Computed values

r2SCAN meta-GGA run on Y2CuGa2 [C2/m], (001) surface, ending in YGa over YGa finished: workfunction = 3.43 eV
r2SCAN meta-GGA run on ThCr2Si2-type ScCo2Si2(103) slab, Co termination above Si finished: workfunction = 4.46 eV
r2SCAN meta-GGA run on monoclinic Fe3Ga4(11-1) slab [C2/m], FeGa termination above FeGa and Ga finished: workfunction = 4.11 eV
vdW-DF-cx run on hexagonal Ta2N(10-11) slab [P-31m], t_film = 6.7 Å finished: workfunction = 3.12 eV
r2SCAN meta-GGA run on tetragonal PtCu3Be4(101) slab [I4/mmm] finished: workfunction = 4.68 eV
r2SCAN meta-GGA run on CuAl2-type FeGe2(112) slab finished: workfunction = 4.33 eV
r²SCAN+rVV10 run on orthorhombic GeAsTe2(001) slab [Pmmm], half a plane of GeTe termination above AsTe finished: workfunction = 4.58 eV
r2SCAN meta-GGA run on tetragonal Y3C4(101) slab [P4/mnc], C termination above C finished: workfunction = 3.44 eV
r2SCAN meta-GGA run on tetragonal Mn3Ga2(103) slab [I4/mmm] finished: workfunction = 4.20 eV
r2SCAN meta-GGA run on orthorhombic SrNbO3(001) slab [Pnma] finished: workfunction = 2.74 eV
r2SCAN meta-GGA run on hexagonal Pd3B(0001) slab [P6_322], half a plane of B termination above 3 Pd finished: workfunction = 4.76 eV
r²SCAN+rVV10 run on orthorhombic Sc4C5(110) slab [Pbam] finished: workfunction = 3.95 eV